DFT results

At the DFT (PBEsol) level, tetragonal strontium magnesium tungstate shows a volume of the unit cell of 246.0 Å³ and a number of formula units Z of 2.
According to r2SCAN meta-GGA, sodium hexafluorophosphate (NaPF6) in I4/m, No. 87 has a unit-cell volume of 225.1 Å³ and a number of atoms in the cell of 16.